Cu1 Pt3 Rh4 (C2/m) by r2SCAN meta-GGA → plasma frequency 4.07 eV, rms Fermi velocity 2.73 ×10⁵ m/s, resistivity times mean free path 8.92 ×10⁻¹⁶ Ω m², lowest plasma frequency 3.64 eV, highest plasma frequency 4.33 eV, resistivity times mean free path along best axis 8.10 ×10⁻¹⁶ Ω m²
As3 Sr1 (C2/m), neutral Sr-site vacancy (V_Sr), Sr-rich growth conditions by r²SCAN+rVV10 → formation energy 3.89 eV
Bi1 Ge2 Sr2 (Cmmm) by r²SCAN+rVV10 → mean interband ε2 from 800 to 2500 nm 17
Fe1 Ga2 Si1 (P63/mmc), (0001) plane strained biaxially by -3.6%, remaining dimensions unchanged by HSE06 hybrid DFT → lowest optical phonon at the zone centre (negative if imaginary) 119.9 cm⁻¹